First-principles data

We ran r2SCAN on Au3Zn (Pm-3m) and found that its volume of the conventional unit cell (Z = 1) is 66.64 Å³.